Formula	Symmetry	System	Method	Remark	Result
Li$_{2}$EuTa$_{2}$O$_{7}$	I4/mmm	-	r2SCAN	-	crystallographic density D$_{x}$ 7.50 g/cm^3; ΔE vs. competing phases 7 meV atom⁻¹; cohesion energy 6.47 eV per atom; density of states at the Fermi level 0.22 per eV per atom
CuZn$_{2}$O$_{3}$	R3	pressure: 5 GPa	LAK	-	largest single-site spin moment (m$_{max}$) 0.661 μB
NdMnSiH	P4/nmm	-	r2SCAN	4f moments left out	magnetic moment 0.0 Bohr magnetons per atom
SrPd$_{3}$Zn$_{2}$	P6/mmm	-	r2SCAN	-	crystallographic density D$_{x}$ 8.04 g/cm^3; ΔE vs. competing phases 23 meV atom⁻¹; cohesion energy 3.49 eV per atom; density of states at the Fermi level 0.30 per eV per atom